Simulation summary

crystal  symmetry  case  functional  out-of-plane strain ε_⊥ for the (110) orientation [%]
AlBN2  P-4m2  +1.5% biaxial strain in the (110) plane  PBEsol  -1.331